When CeIrSi [No. 198] is calculated with r2SCAN, the largest spin moment within a sphere is 0.92 μB and the best other order less best altermagnet is -1.7 meV per magnetic atom.
We ran r²SCAN+rVV10 on LiTlPaSe3 [P21/m] and found that its largest spin moment within a sphere is 0.95 μB.
When TlCuNpTe3 [Cmcm] is calculated with r²SCAN+rVV10, the largest spin moment within a sphere is 3.35 μB.
When CaFeIr [No. 74] is calculated with r2SCAN, the largest spin moment within a sphere is 2.99 μB and the best other order less best altermagnet is -103 meV per magnetic atom.
When Co2Nb2O7 [No. 12] is calculated with r²SCAN+U, the largest spin moment within a sphere is 2.59 μB.
We ran r2SCAN on CsGdMo2O8 [P2/c] and found that its largest spin moment within a sphere is 6.87 μB.
When K3Ba2NpS6 [No. 12] is calculated with r²SCAN+rVV10, the largest spin moment within a sphere is 2.39 μB.
We ran r²SCAN+rVV10 on Cs2RuBr6 [Fm-3m] and found that its largest spin moment within a sphere is 1.43 μB.
When pyrochlore Lu2Ru2O7 is calculated with r2SCAN, the largest spin moment within a sphere is 1.18 μB.
When Mn(SO4)2 (manganese(IV) sulfate) [No. 12] is calculated with r²SCAN+U+rVV10, the largest spin moment within a sphere is 2.75 μB.
When Rb2BaPuO5 [Immm] is calculated with r²SCAN+U, the largest spin moment within a sphere is 2.07 μB.
We ran r2SCAN on LaSc8 [No. 139] and found that its largest spin moment within a sphere is 0.57 μB and its best other order less best altermagnet is -49 meV per magnetic atom.